DFT results

Task: estimate the r²SCAN+rVV10 result for amorphous (Nb₂O₅)₀.₃₃₃(TiO₂)₀.₆₆₇ (remark: a learned potential made the glass).
Answer: phonon contribution to the entropy at 300 K 2.20 k_B per atom and E_ZPE 73.1 meV/atom

Q: What does r²SCAN+rVV10 give for amorphous (HfO₂)₀.₄₆(SiO₂)₀.₃₉₁(Al₂O₃)₀.₁₄₉ (remark: a learned potential made the glass)?
A: The phonon contribution to the entropy at 300 K is 2.01 k_B per atom and the E_ZPE is 85.9 meV/atom.

Task: estimate the r²SCAN+rVV10 result for amorphous (HfO₂)₀.₅₇₉(SrO)₀.₃₂₈(Sc₂O₃)₀.₀₉₃ (remark: a learned potential made the glass).
Answer: phonon contribution to the entropy at 300 K 2.65 k_B per atom and E_ZPE 62.0 meV/atom

Task: estimate the r²SCAN+rVV10 result for amorphous (Al₂O₃)₀.₅₇(Bi₂O₃)₀.₄₃ (remark: a learned potential made the glass).
Answer: phonon contribution to the entropy at 300 K 2.47 k_B per atom and E_ZPE 72.6 meV/atom

Q: What does r²SCAN+rVV10 give for amorphous (SiO₂)₀.₆₀₆(B₂O₃)₀.₁₈₇(Al₂O₃)₀.₁₀₃(GeO₂)₀.₁₀₃ (remark: a learned potential made the glass)?
A: The phonon contribution to the entropy at 300 K is 1.72 k_B per atom and the E_ZPE is 107 meV/atom.

Task: estimate the r²SCAN+rVV10 result for amorphous Zn65In35 oxide (remark: a learned potential made the glass).
Answer: phonon contribution to the entropy at 300 K 2.81 k_B per atom and E_ZPE 57.8 meV/atom

Task: estimate the r²SCAN+rVV10 result for amorphous Si₇₂N₂₈ (at.%, 2.377 g/cm3) (remark: a learned potential made the glass).
Answer: phonon contribution to the entropy at 300 K 1.90 k_B per atom and E_ZPE 80.4 meV/atom

Q: What does r²SCAN+rVV10 give for amorphous (In₂O₃)₀.₄₀₃(ZnO)₀.₂₈₈(MgO)₀.₂₇₃(Ga₂O₃)₀.₀₃₆ (remark: a learned potential made the glass)?
A: The phonon contribution to the entropy at 300 K is 2.57 k_B per atom and the E_ZPE is 61.7 meV/atom.

Task: estimate the r²SCAN+rVV10 result for amorphous (Nb₂O₅)₀.₂₁₂(TiO₂)₀.₀₈₅(TeO₂)₀.₇₀₃ (remark: a learned potential made the glass).
Answer: phonon contribution to the entropy at 300 K 2.59 k_B per atom and E_ZPE 66.7 meV/atom

Task: estimate the r²SCAN+rVV10 result for amorphous (Y₂O₃)₀.₇₉(Al₂O₃)₀.₁₆(La₂O₃)₀.₀₅ (remark: a learned potential made the glass).
Answer: phonon contribution to the entropy at 300 K 2.49 k_B per atom and E_ZPE 63.0 meV/atom

Q: What does r²SCAN+rVV10 give for amorphous Si₀.₇Y₀.₃O₁.₁₀₅N₀.₄₉₇ (remark: a learned potential made the glass)?
A: The phonon contribution to the entropy at 300 K is 1.79 k_B per atom and the E_ZPE is 94.3 meV/atom.

Task: estimate the r²SCAN+rVV10 result for amorphous (HfO₂)₀.₉₄₇(La₂O₃)₀.₀₂₆(Ta₂O₅)₀.₀₂₆ (remark: a learned potential made the glass).
Answer: phonon contribution to the entropy at 300 K 2.49 k_B per atom and E_ZPE 67.0 meV/atom

Task: estimate the r²SCAN+rVV10 result for amorphous (In₂O₃)₀.₄₀₈(SnO₂)₀.₃₆₆(WO₃)₀.₂₂₅ (remark: a learned potential made the glass).
Answer: phonon contribution to the entropy at 300 K 2.59 k_B per atom and E_ZPE 65.8 meV/atom

Q: What does r²SCAN+rVV10 give for amorphous (SiO₂)₀.₆₄₉(Al₂O₃)₀.₂₁₆(Y₂O₃)₀.₁₃₅ (remark: a learned potential made the glass)?
A: The phonon contribution to the entropy at 300 K is 1.84 k_B per atom and the E_ZPE is 92.5 meV/atom.

Task: estimate the r²SCAN+rVV10 result for amorphous (Al₂O₃)₀.₃₅₁(CaO)₀.₄₇₃(SiO₂)₀.₁₇₆ (remark: a learned potential made the glass).
Answer: phonon contribution to the entropy at 300 K 1.96 k_B per atom and E_ZPE 83.2 meV/atom

Task: estimate the r2SCAN result for amorphous Ni85N15 (remark: a learned potential made the glass; some cells are partly ordered).
Answer: phonon contribution to the entropy at 300 K 3.37 k_B per atom and E_ZPE 44.7 meV/atom

Q: What does r²SCAN+rVV10 give for amorphous (ZnO)₀.₇₁(In₂O₃)₀.₁₅₅(Ga₂O₃)₀.₁₃₅ (remark: a learned potential made the glass)?
A: The phonon contribution to the entropy at 300 K is 2.72 k_B per atom and the E_ZPE is 61.0 meV/atom.

Q: What does r²SCAN+rVV10 give for amorphous (HfO₂)₀.₃₈₈(ZrO₂)₀.₃₆₂(La₂O₃)₀.₁₃₁(Nb₂O₅)₀.₁₁₉ (remark: a learned potential made the glass)?
A: The phonon contribution to the entropy at 300 K is 2.53 k_B per atom and the E_ZPE is 65.2 meV/atom.

Q: What does r²SCAN+rVV10 give for amorphous (TiO₂)₀.₉₃₆(Nb₂O₅)₀.₀₆₄ (remark: a learned potential made the glass)?
A: The phonon contribution to the entropy at 300 K is 2.10 k_B per atom and the E_ZPE is 74.1 meV/atom.

Q: What does r²SCAN+rVV10 give for amorphous In90Zn10 oxide (remark: a learned potential made the glass)?
A: The phonon contribution to the entropy at 300 K is 2.77 k_B per atom and the E_ZPE is 59.0 meV/atom.

Task: estimate the r²SCAN+rVV10 result for amorphous (SiO₂)₀.₅₅₁(SrO)₀.₃₆₈(Al₂O₃)₀.₀₈₁ (remark: a learned potential made the glass).
Answer: phonon contribution to the entropy at 300 K 2.16 k_B per atom and E_ZPE 87.1 meV/atom

Task: estimate the r²SCAN+rVV10 result for amorphous Si₀.₅₇Al₀.₂₄Zr₀.₁B₀.₀₉O₁.₄₂₇N₀.₂₇₂ (remark: a learned potential made the glass).
Answer: phonon contribution to the entropy at 300 K 1.67 k_B per atom and E_ZPE 101 meV/atom

Q: What does r²SCAN+rVV10 give for amorphous Ga66In34 oxide (remark: a learned potential made the glass)?
A: The phonon contribution to the entropy at 300 K is 2.43 k_B per atom and the E_ZPE is 67.6 meV/atom.

Task: estimate the r²SCAN+rVV10 result for amorphous Si59P27Al14 oxide (remark: a learned potential made the glass).
Answer: phonon contribution to the entropy at 300 K 1.73 k_B per atom and E_ZPE 104 meV/atom